Calculated properties

Cd2AuZr [P4/mmm, No. 123] by hybrid DFT (HSE06) => cell volume V 81.41 Å³, number of atoms in the cell 4, volume per atom 20.35 Å³
InPb2NaI6 [R3, No. 146] by r2SCAN+rVV10 => volume of the conventional unit cell (hexagonal axes, 30 atoms) 1275 Å³, volume per atom 42.49 Å³
CaO (calcia) [P63mc, No. 186] by DFT (LDA) => unit cell volume (Z = 4) 123.1 Å³
B2SbAs [P-4m2] by hybrid DFT (HSE06) => conventional cell volume 188.0 Å³, number of formula units Z 3